First-principles data

- LaCuAl2 intermetallic (space group Cmcm): r²SCAN magnitude of the Cu quadrupole coupling constant 4.64 MHz, max. NQR freq. (Cu) 2.67 MHz
- Ni(VO)2(PO4)2·4H2O (space group I4/m): r2SCAN+U magnitude of the V quadrupole coupling constant 13.6 MHz, max. NQR freq. (V) 2.91 MHz, zz component of the H electric-field-gradient tensor in its principal axis system 3.53 ×10²¹ V/m², quadrupole asymmetry parameter for hydrogen 0.10, magnitude of the H quadrupole coupling constant 0.244 MHz, max. NQR freq. (H) 0.189 MHz
- RbNaVTe3 (rubidium sodium vanadium telluride) (space group Cmcm): r2SCAN+rVV10 magnitude of the Na quadrupole coupling constant 1.17 MHz, max. NQR freq. (Na) 0.603 MHz, zz component of the V electric-field-gradient tensor in its principal axis system 7.42 ×10²¹ V/m², quadrupole asymmetry parameter for vanadium 0.04, magnitude of the V quadrupole coupling constant 9.33 MHz, max. NQR freq. (V) 2.00 MHz
- Zr2Pd2CuAgIn2 (space group P-4m2): r²SCAN magnitude of the In quadrupole coupling constant 18.8 MHz, max. NQR freq. (In) 2.91 MHz
- La2Pt3GaAl4 intermetallic (space group P-4m2): r²SCAN magnitude of the Ga quadrupole coupling constant 37.1 MHz, max. NQR freq. (Ga) 18.5 MHz
- C12H16F6N2O4V2 (space group P-1): r2SCAN+rVV10 magnitude of the V quadrupole coupling constant 3.95 MHz, max. NQR freq. (V) 0.843 MHz
- KV2IO8 (space group C2/m): r²SCAN magnitude of the V quadrupole coupling constant 3.41 MHz, max. NQR freq. (V) 0.689 MHz, zz component of the I electric-field-gradient tensor in its principal axis system -6.68 ×10²¹ V/m², quadrupole asymmetry parameter for iodine 0.54, magnitude of the I quadrupole coupling constant 111 MHz, max. NQR freq. (I) 31.7 MHz
- SrCa4La (space group P4/mmm): r²SCAN magnitude of the La quadrupole coupling constant 10.1 MHz, max. NQR freq. (La) 2.16 MHz
- Bi3(TeO6)(BO3) (space group P63): r²SCAN magnitude of the B quadrupole coupling constant 3.02 MHz, max. NQR freq. (B) 1.51 MHz, zz component of the Te electric-field-gradient tensor in its principal axis system 2.24 ×10²¹ V/m², quadrupole asymmetry parameter for tellurium 0.00
- GaNbVO6 (gallium niobium vanadium oxide) (space group P42nm): r2SCAN+U magnitude of the Nb quadrupole coupling constant 49.0 MHz, max. NQR freq. (Nb) 8.10 MHz, zz component of the V electric-field-gradient tensor in its principal axis system 6.87 ×10²¹ V/m², quadrupole asymmetry parameter for vanadium 0.00, magnitude of the V quadrupole coupling constant 8.64 MHz, max. NQR freq. (V) 1.85 MHz
- ordered Ti2In0.5Ga0.5C (space group P-6m2): r²SCAN magnitude of the Ga quadrupole coupling constant 66.6 MHz, max. NQR freq. (Ga) 33.3 MHz, zz component of the C electric-field-gradient tensor in its principal axis system 0.24 ×10²¹ V/m², quadrupole asymmetry parameter for carbon 0.00
- Ti3TaRu2 (space group P4/mmm): r²SCAN magnitude of the Ru quadrupole coupling constant 6.96 MHz, max. NQR freq. (Ru) 2.09 MHz
- Ti2TaAlC2 (titanium tantalum aluminum carbide) (space group P63/mmc): r²SCAN magnitude of the Ta quadrupole coupling constant 430 MHz, max. NQR freq. (Ta) 92.1 MHz, zz component of the Al electric-field-gradient tensor in its principal axis system -4.24 ×10²¹ V/m², quadrupole asymmetry parameter for aluminum 0.00, magnitude of the Al quadrupole coupling constant 15.0 MHz, max. NQR freq. (Al) 4.51 MHz
- BaPt2GaSn intermetallic (space group P4/nmm): r²SCAN magnitude of the Ga quadrupole coupling constant 16.0 MHz, max. NQR freq. (Ga) 8.02 MHz, quadrupole asymmetry parameter for tin 0.00
- C3HI2NS (space group P21/c): r2SCAN+rVV10 magnitude of the N quadrupole coupling constant 3.69 MHz, max. NQR freq. (N) 2.81 MHz, zz component of the S electric-field-gradient tensor in its principal axis system 16.8 ×10²¹ V/m², quadrupole asymmetry parameter for sulfur 0.56, magnitude of the S quadrupole coupling constant 28.3 MHz, max. NQR freq. (S) 14.8 MHz
- Cs2BeSiS4 (space group Fddd): r2SCAN+rVV10 magnitude of the S quadrupole coupling constant 15.5 MHz, max. NQR freq. (S) 8.14 MHz
- Sr2MnV2O8(OH) (space group P21): r2SCAN+U magnitude of the H quadrupole coupling constant 0.168 MHz, max. NQR freq. (H) 0.128 MHz
- CaTi4O9 (calcium titanium oxide) (space group P4/n): r²SCAN magnitude of the Ti quadrupole coupling constant 29.0 MHz, max. NQR freq. (Ti) 5.99 MHz
- TmBi2O4Br (space group P4/mmm): r²SCAN magnitude of the O quadrupole coupling constant 3.78 MHz, max. NQR freq. (O) 1.01 MHz
- Rb2ThSi3O9 (space group P63/m): r²SCAN magnitude of the Th quadrupole coupling constant 81.2 MHz, max. NQR freq. (Th) 24.4 MHz, zz component of the Si electric-field-gradient tensor in its principal axis system 3.13 ×10²¹ V/m², quadrupole asymmetry parameter for silicon 0.92
- Mg2Pd5ZnSi2 (magnesium palladium zinc silicide) (space group P4/mbm): r²SCAN magnitude of the Zn quadrupole coupling constant 5.42 MHz, max. NQR freq. (Zn) 1.62 MHz, zz component of the Si electric-field-gradient tensor in its principal axis system -1.06 ×10²¹ V/m², quadrupole asymmetry parameter for silicon 0.11
- RbKZn2AsP (space group P3m1): r2SCAN+rVV10 magnitude of the K quadrupole coupling constant 2.26 MHz, max. NQR freq. (K) 1.13 MHz, zz component of the As electric-field-gradient tensor in its principal axis system -3.39 ×10²¹ V/m², quadrupole asymmetry parameter for arsenic 0.00, magnitude of the As quadrupole coupling constant 25.5 MHz, max. NQR freq. (As) 12.7 MHz
- K2MgHfSe4 (potassium magnesium hafnium selenide) (space group P2/m): r2SCAN+rVV10 magnitude of the Hf quadrupole coupling constant 1000 MHz, max. NQR freq. (Hf) 214 MHz
- ScZrNi (space group Pnma): r²SCAN magnitude of the Zr quadrupole coupling constant 20.8 MHz, max. NQR freq. (Zr) 6.08 MHz, zz component of the Ni electric-field-gradient tensor in its principal axis system 4.48 ×10²¹ V/m², quadrupole asymmetry parameter for nickel 0.21, magnitude of the Ni quadrupole coupling constant 17.5 MHz, max. NQR freq. (Ni) 8.84 MHz